Li₅MnPt₆ (Immm)
functional: PBEsol+DMFT
remark: not the ground state
largest screened d-shell local moment in the paramagnetic phase: 3.940 Bohr magnetons
maximum instantaneous local moment of a d shell: 4.045 Bohr magnetons

LiSc₂I₆ (P-1)
functional: r2SCAN+rVV10
effective mass of electrons: 1.70 m_0

Ba₃Bi₂O₈ (R-3m)
functional: DFT-r2SCAN
E_hull: 99 meV per atom
cohesive energy: 4.49 eV atom⁻¹
ρ_calc: 6.59 g/cm³
spin-orbit-corrected formation energy per atom: -1.859 eV atom⁻¹

Zr₅Sn₃C (P6₃/mcm)
functional: DFT-r2SCAN
mean ε2 over 800–2500 nm (interband only, no Drude term): 24

LiBa2OsN4 (P21/m)
functional: DFT-r2SCAN
net spin moment: 0.00 μB/atom

MgGeAs₂ (001) (I-42d) with a HfSi₂ (010) (Cmcm) overlayer
functional: r2SCAN+rVV10 with HSE06 band edges
remark: this method failed a lab check: a barrier's change between two metals on one substrate
electron injection barrier: 0.77 eV
hole injection barrier: 0.75 eV

SnSb₂Te₄ (R-3m), Al_Sb center, 1 in 8
functional: r2SCANh
calculated widest gap in the density of states around EF: 0.827 eV
calculated gap between the highest occupied and lowest unoccupied levels: 0.827 eV

ThRu₂ (Fd-3m), 99Ru nuclear gamma resonance (NGR) spectrum
functional: DFT-r2SCAN
quadrupole asymmetry parameter for ruthenium: 0.00

LaNi₂Rh (R-3m)
functional: DFT-r2SCAN
free-carrier plasma frequency: 2.38 eV
root-mean-square Fermi velocity: 2.17 ×10⁵ m/s
interconnect figure of merit ρλ: 22.4 ×10⁻¹⁶ Ω m²
ħω_p,min: 2.36 eV
plasma frequency along the direction where it is highest: 2.42 eV
best-axis ρλ: 21.6 ×10⁻¹⁶ Ω m²

Sr₄CaAg (P4/mmm)
functional: DFT-r2SCAN
shear elastic modulus: 6.2 GPa
modulus of elasticity: 16.4 GPa
negative ratio of transverse to axial strain: 0.33
ρ_calc: 3.10 g/cm³
bulk modulus B: 16.1 GPa
universal anisotropy index (5G_V/GR + KV/KR − 6): 3.9

FrInO2 (I-42d), +1% uniaxial strain along [100]
functional: SCAN+rVV10
calculated E_gap: 2.14 eV

Cs₂LiInF₆ (P-3m1), +2.25% shear strain between [11-20] and [0001]
functional: HSE06+BSE
binding energy Eb of the lowest-energy direct exciton: 2.288 eV
energy of the lowest optically active exciton: 5.811 eV
RI at 589 nm (incl. excitons): 1.546